Computed values

| Formula | Symmetry | System | Functional | Result |
|---|---|---|---|---|
| CdCu<sub>4</sub>Zr | F-43m | fixed ZrCu<sub>4</sub>Zn cell | HSE06 | bulk modulus 158 GPa |
| Au<sub>3</sub>Bi<sub>4</sub>Pr<sub>3</sub> | I-43d | calculated at 600 K | r2SCAN+rVV10 | cubic forces at classical thermal displacements percent of harmonic 28; four phonon percent of heat carrying phonons scattering 8; tunnelling percent of conductivity 18 |
| R3m BaTiO<sub>3</sub>(11-20) on an I-42d CuAlS<sub>2</sub>(101) substrate | - | - | r2SCAN+rVV10 | work of separation 1.40 J/m²; shortest distance across 1.77 Å; interface dipole -2.33 eV |
| Au<sub>2</sub>InSc<sub>3</sub> | P4/mmm | - | r2SCAN | interband ε2 (3 eV) 10; interband ε2 (5 eV) 9.0 |
| Ca<sub>4</sub>Sb<sub>3</sub> | I-43d | - | r2SCAN+rVV10 | states at Fermi level with spin-orbit coupling 0.65 per eV per atom |
| Hg2SnGeAs3P | P1 | - | r2SCAN | calculated band gap 0.0 eV |
| CoH<sub>8</sub>Na<sub>5</sub> | Cmmm | - | r2SCAN | shear modulus 17.8 GPa; Young's modulus 42.8 GPa; Poisson ratio 0.21; density 1.67 g/cm³; hydrostatic bulk modulus 24.1 GPa; universal anisotropy index 0.12 |
| (SeOF3)(PF6) | Pnma | - | r2SCAN+rVV10 | density 3.29 g/cm³; energy above competing phases 134 meV/atom; cohesive energy 3.48 eV/atom |
| chalcopyrite MgP<sub>2</sub>Si | - | Mg vacancy (V<sub>Mg</sub>) | r2SCAN with HSE06 band edges | zero phonon line (hole capture at charge -2) 1.14 eV; relaxation energy (hole capture at charge -2) 0.13 eV; emission peak if radiative (hole capture at charge -2) 1.01 eV; emission width at 300 K (hole capture at charge -2) 0.19 eV |
| S<sub>2</sub>Se<sub>4</sub>Sn<sub>2</sub>Ta | Cm | - | r2SCAN | density of states within about 0.2 eV of the Fermi level 0.204 states/eV per atom |
| O<sub>2</sub>Zr | Pca2<sub>1</sub> | Nb replacing Zr (Nb<sub>Zr</sub>) | r2SCAN with HSE06 band edges | unpaired electrons (charge +1) 0.00; unpaired electrons (charge 0) 1; unpaired electrons (charge -1) 2 |
| Cl<sub>6</sub>LiNaOs | P-31c | - | HSE06 | calculated band gap 1.6 eV |